Calculated properties

Zr₃O₃N₂ (Cm), Nᵢ center, in the growth that favours it most; r2SCAN with HSE06 band edges (remark: further charges may be stable); defect formation energy at the valence band maximum (q = +3): -0.91 eV; defect formation energy at the valence band maximum (q = +2): 0.51 eV; defect formation energy at the valence band maximum (q = +1): 1.72 eV; defect formation energy at the valence band maximum (q = 0): 3.13 eV; defect formation energy at the valence band maximum (q = -1): 4.96 eV
Ag₂GaAlTe₄ (I-4), N_Te center, in the growth that favours it most; r2SCAN+rVV10 with HSE06 band edges; defect formation energy at the valence band maximum (q = 0): 3.87 eV; defect formation energy at the valence band maximum (q = -1): 3.92 eV